Mg2Pd2Zn3 [C2/m, #12] by DFT (r2SCAN) => quadrupole coupling size (Pd) 100 MHz, highest NQR line (Pd) 29.0 MHz